Simulation summary

With r2SCAN + spin-orbit coupling, we obtain for Co4Ni4Pt5 (I4/m) a spin magnetisation of 0.93 T.

Calculations on the Fe-Co compound Fe2Co3 (I4/mmm) with r2SCAN + spin-orbit coupling yield a spin magnetisation of 2.32 T.

Calculations on the Fe-Pd compound FePd2 (I4/mmm) with r2SCAN + spin-orbit coupling yield a spin magnetisation of 1.06 T.

With r2SCAN + spin-orbit coupling, we obtain for the Fe-Ni-Rh compound FeNi2Rh5 (I4/mmm) a spin magnetisation of 0.79 T.